Within PET-MAD, harmonic (on a structure that the potential relaxed and DFT didn't), RaBaPb2 (Amm2) is found to have an ω_upper/ω_lower of the lowest phonon gap (MLIP, 1 if none) of 1.09, a zero-point energy from a machine-learned potential of 11.4 meV atom⁻¹, a vibrational entropy at 298 K from a machine-learning potential of 228.0 J/(mol K) and a MLIP harmonic C_V(298 K) of 98.8 J/(mol K). SrCa2Tl (I-4) (temperature: 300) was studied in PET-OMAD, anharmonic (SCPH), at 300 K (on a structure that the potential relaxed and DFT didn't), where its MLIP-based SCPH volume V at T = 300 K equals 37.41 Å³/atom and its S_vib (300 K, SCPH, MLIP) equals 191.2 J/(mol K). Within PET-OMat, harmonic, on a structure that the potential relaxed and DFT didn't, Li4CaZnFe4O10 (P1) is found to have an ω_upper/ω_lower of the lowest phonon gap (MLIP, 1 if none) of 1, a zero-point energy from a machine-learned potential of 65.0 meV atom⁻¹ and a vibrational entropy at 298 K from a machine-learning potential of 374 J/(mol K). As measured, Sb (R-3m) at ambient pressure has a Grüneisen parameter of 0.86 (at normal volume (V/V0 = 1)). As measured, Sb (hexagonal, R-3m) at ambient pressure has a linear thermal expansion coefficient of 10.5 10⁻⁶/K (273 to 373 K). As measured, Sb (metal, R-3m) at ambient pressure has a heat capacity of 6.08 cal/(mol K) (298 K). As measured, Sb (rhombohedral, R-3m) at ambient pressure has a standard entropy of 45.7 J/(mol K) (298 K). rhombohedral elemental antimony (Sb) (R-3m) (at 2 GPa) was studied in PBEsol, where its minimum optical phonon frequency ω_min at the Γ point (imaginary modes negative) equals 79.23 1/cm, its mean linear expansion coefficient α at 300 K equals 8.165 10⁻⁶/K, its Gruneisen gamma at 300 K equals 0.943, its C_p at 300 K equals 24.72 J/(mol K) and its standard entropy at 298.15 K equals 45.10 J/(mol K).